hexagonal Ga$_{2}$Sb in P6$_{3}$/mmc, uniaxial strain ε = +1.2% along [0001]
functional: r2SCAN meta-GGA
density of states within about 0.2 eV of the Fermi level: 0.366 states/eV per atom
uniaxial stress, positive in tension: 0.780 GPa

hexagonal Ti$_{4}$AgInN$_{2}$ in P$\bar{6}$m2
functional: r²SCAN+SOC
density of states within about 0.2 eV of the Fermi level: 0.513 states/eV per atom

body-centered cubic V, uniaxial strain ∥ [111]: +1.5%, transverse dimensions constant
functional: r2SCAN meta-GGA
density of states within about 0.2 eV of the Fermi level: 1.722 states/eV per atom
mean Fermi velocity: 4.032 10⁵ m/s
Drude plasma energy (mean over directions): 8.081 eV
Drude plasma energy (in the basal plane): 8.054 eV
Drude plasma energy (along c): 8.133 eV
resistivity times mean free path, ρλ (mean over directions): 3.564 10⁻¹⁶ Ω m²
experiment: unstrained V (Im-3m): plasma energy 5.2 eV, plasma energy 5.29 eV (from infrared Drude fit, optical)

cubic ZrPt$_{2}$In in Fm$\bar{3}$m
functional: mBEEF
density of states within about 0.2 eV of the Fermi level: 0.537 states/eV per atom
mean Fermi velocity: 6.411 10⁵ m/s

hexagonal W$_{2}$N$_{3}$
functional: rVV10
density of states within about 0.2 eV of the Fermi level: 0.405 states/eV per atom

cubic NbWMo$_{2}$ (110) surface in F$\bar{4}$3m, t$_{film}$ = 6.7 Å
functional: r²SCAN+SOC
density of states within about 0.2 eV of the Fermi level: 1.022 states/eV per atom

monoclinic Cd$_{2}$Pb$_{2}$P$_{3}$Sb in C2
functional: r²SCAN+rVV10
density of states within about 0.2 eV of the Fermi level: 0.023 states/eV per atom

hexagonal NbB$_{4}$ in P6$_{3}$/mmc
functional: SCAN
density of states within about 0.2 eV of the Fermi level: 0.264 states/eV per atom

BaPt4B4 in I4/m, (001) surface, 7.0 Å film
functional: rev-vdW-DF2
remark: doubtful: the cells may differ in a second way, such as a distortion that only some of them made, so their differences needn't come from the stated change
density of states within about 0.2 eV of the Fermi level: 0.185 states/eV per atom

tetragonal ordered IrIn$_{0.5}$Ga$_{0.5}$ in P4/mmm
functional: HSE12s
density of states within about 0.2 eV of the Fermi level: 0.255 states/eV per atom
mean Fermi velocity: 9.153 10⁵ m/s

tetragonal Mn$_{3}$Co$_{4}$Ge in I4/mmm
functional: HISS
density of states within about 0.2 eV of the Fermi level: 0.301 states/eV per atom
spin polarisation near the Fermi level: -27.74 %
largest spin moment on one atom: 4.281 μB

tetragonal NbNi$_{4}$ in I4/m
functional: DFT (PBEsol)
density of states within about 0.2 eV of the Fermi level: 1.177 states/eV per atom
shear modulus (Hill average): 81.64 GPa
Young's modulus (Hill average): 219.1 GPa
elastic constant C11: 318.8 GPa
elastic constant C12: 175.4 GPa
elastic constant C13: 197.5 GPa

orthorhombic Ta$_{6}$Mo$_{5}$Co (001) surface in Immm, t$_{film}$ = 6.7 Å
functional: r2SCAN meta-GGA
density of states within about 0.2 eV of the Fermi level: 0.924 states/eV per atom
spin polarisation near the Fermi level: -5.43 %
largest spin moment on one atom: 1.650 μB

monoclinic ordered Sn$_{2.5}$Si$_{0.5}$C$_{2}$ in Cm
functional: DFT (PBEsol)
density of states within about 0.2 eV of the Fermi level: 0.333 states/eV per atom

orthorhombic Sb$_{3}$GaN$_{2}$As$_{2}$ in Amm2
functional: HSE06 hybrid DFT
density of states within about 0.2 eV of the Fermi level: 0.112 states/eV per atom

monoclinic Cu$_{8}$Al$_{3}$ (100) surface in C2/m, t$_{film}$ = 11.9 Å
functional: HSE06 hybrid DFT
density of states within about 0.2 eV of the Fermi level: 0.301 states/eV per atom